Simulation summary

r2SCAN predicts that majindeite (Mo3Mg2O8) has a powder SHG coefficient of 14.0 pm/V, a maximum SHG coefficient d for parallel pump and harmonic polarizations of 28.0 pm/V and a Miller's delta of 0.061 pm/V. r2SCAN gives LiMg(NH3)2(BH4)3 (P63/m) a powder SHG coefficient of 0.00 pm/V and a maximum SHG coefficient d for parallel pump and harmonic polarizations of 0.00 pm/V. r2SCAN gives ordered Mg0.5Cd0.5Se0.5S0.5 (P3m1) a powder SHG coefficient of 5.58 pm/V, a maximum SHG coefficient d for parallel pump and harmonic polarizations of 9.53 pm/V and a Miller's delta of 0.095 pm/V. r2SCAN predicts that Ga4HgP4Se (R3m) has a powder SHG coefficient of 58.6 pm/V, a maximum SHG coefficient d for parallel pump and harmonic polarizations of 85.3 pm/V and a Miller's delta of 0.086 pm/V.